Computed values

r2SCAN meta-GGA predicts that RbPuO4 (space group Pmmm) has a density of 5.92 g/cc, a decomposition energy ΔE_d (compound minus competing phases) of 55 meV per atom, an E_coh of 4.90 eV/atom and a N(E_F) of 0.19 per eV per atom.